First-principles data

crystal  symmetry  functional  unit cell volume [Å³]  number of atoms in the cell
gallium bismuthide (GaBi)  P4/nmm, #129  PBEsol  102.9  4